Simulation summary

Crystal; Symmetry; Functional; NN In–Bi separation [angstrom]; NN Ba–Bi separation [angstrom]
Ba₄In₆Bi₇; Im-3m, no. 229; r2SCAN+rVV10; 3.20; 3.69